Compound & Space group & Method & Result \\
\hline
dehydroxylated pyrophyllite (Al$_{2}$Si$_{4}$O$_{11}$) & P-1 & r2SCAN meta-GGA & band edge's slope at 300 K (valence edge at a fixed lattice) 0.75 meV/K; band edge's zero point shift (valence edge at a fixed lattice) 632 meV; band edge's shift at 300 K (valence edge at a fixed lattice) 744 meV \\
IrSiS & P21/c & r2SCAN meta-GGA & band edge's slope at 300 K (conduction edge at a fixed lattice) -0.26 meV/K; band edge's zero point shift (conduction edge at a fixed lattice) -52 meV; band edge's shift at 300 K (conduction edge at a fixed lattice) -101 meV \\